Simulation summary

CdScS2 (space group R-3m)
functional: LDA
mean atomic volume: 19.1 A^3/atom

Co₂Ag₃Ru₃ (space group Amm2)
functional: MACE-MPA-0 (machine-learned potential)
remark: doubtful: it relaxed to a cell whose proportions differ from the given one's by over 8%
mean atomic volume: 14.5 A^3/atom

Sb8O8Te3S (space group P4/mmm)
functional: PBEsol
mean atomic volume: 17.6 A^3/atom

ScMnPb (space group P6₃/mmc)
functional: MACE-MPA-0 (machine-learned potential)
mean atomic volume: 20.8 A^3/atom